Simulation summary

rhombohedral CdMg<sub>4</sub>Pd<sub>3</sub> [#166] by PET-MAD-S 1.6 (machine-learned potential) -> unit cell volume (hexagonal axes, 24 atoms) 400.6 Å³
tetragonal FH<sub>2</sub>MgRb [#123] by r2SCAN meta-GGA -> unit cell volume (Z = 1) 68.13 Å³
ScInBiO2 [I4mm] by DFT-LDA -> unit cell volume (10 atoms) 174.3 Å³, volume per atom 17.43 Å³
orthorhombic CdLa [#63] by HSE06 hybrid DFT -> unit cell volume 246.3 Å³, number of formula units Z 4